First-principles data

At the r²SCAN level, HfNi2B2 (C2/c) shows a cell volume per atom of 10 Å^3/atom. According to r²SCAN, tetragonal AlZnPt2Y (I-4m2) has a cell volume per atom of 18 Å^3/atom. According to HISS, orthorhombic AgW5 (Cmmm) has a cell volume per atom of 16 Å^3/atom. According to BEEF-vdW, cubic AlNiCo2 (Fm-3m) (-0.8% uniaxial strain along [111]) has a cell volume per atom of 11 Å^3/atom.